Computed values

With PBEsol, we obtain for Cs₂GeCl₅I in I4mm (+1.5% biaxial (110) strain at constant perpendicular cell length) (remark: doubtful) an orientationally averaged electronic relative permittivity εr,∞ of 3.307 and a polarization-averaged long-wavelength refractive index of 1.819.
With r2SCAN, we obtain for In₂SnTe₅ in P1 (remark: doubtful) an orientationally averaged electronic relative permittivity εr,∞ of 10.92 and a polarization-averaged long-wavelength refractive index of 3.305.
Calculations on CsHO in Cmc21 with AK13 yield an orientationally averaged electronic relative permittivity εr,∞ of 2.513 and a polarization-averaged long-wavelength refractive index of 1.585.
With r2SCAN+D3(BJ), we obtain for GaPOSe₂S in P1 an orientationally averaged electronic relative permittivity εr,∞ of 4.987 and a polarization-averaged long-wavelength refractive index of 2.233.
Calculations on Na₂HgTe in Fm-3m with PBEsol (remark: doubtful) yield an orientationally averaged electronic relative permittivity εr,∞ of 11.20 and a polarization-averaged long-wavelength refractive index of 3.347.
Calculations on Au₂SbAsS₄ in P1 with PBEsol (remark: doubtful) yield an orientationally averaged electronic relative permittivity εr,∞ of 10.60 and a polarization-averaged long-wavelength refractive index of 3.255.
With PBEsol, we obtain for NaLiAu₂Pb₂Te₄ in P2 (remark: doubtful) an orientationally averaged electronic relative permittivity εr,∞ of 14.21 and a polarization-averaged long-wavelength refractive index of 3.770.
With SOGGA11, we obtain for Li₂AlGaSe₄ in I-4 an orientationally averaged electronic relative permittivity εr,∞ of 4.937, a polarization-averaged long-wavelength refractive index of 2.222 and a ne − no of 0.060.
With r2SCAN, we obtain for Cs₄TlI₄Cl in I4 an orientationally averaged electronic relative permittivity εr,∞ of 2.841, a polarization-averaged long-wavelength refractive index of 1.686 and a ne − no of -0.061.
With PBEsol, we obtain for YInSe₂ in R-3m (remark: doubtful) an orientationally averaged electronic relative permittivity εr,∞ of 10.11, a lattice thermal conductivity at room temperature, averaged over x, y and z of 1.384 W m⁻¹ K⁻¹, a lattice contribution to the thermal conductivity normal to the c axis at room temperature of 1.548 W m⁻¹ K⁻¹, a c-axis component of the lattice thermal conductivity tensor at room temperature of 1.056 W m⁻¹ K⁻¹, an average κL at room temperature (isotopically pure) of 1.389 W m⁻¹ K⁻¹ and a polarization-averaged long-wavelength refractive index of 3.180.
With PBEsol, we obtain for KAgF₂ in P6₃/mmc an orientationally averaged electronic relative permittivity εr,∞ of 2.771, a polarization-averaged long-wavelength refractive index of 1.665 and a ne − no of -0.039.
Calculations on BiSbIn2O6 in Pmn21 with r2SCAN+D4 yield an orientationally averaged electronic relative permittivity εr,∞ of 5.537 and a polarization-averaged long-wavelength refractive index of 2.353.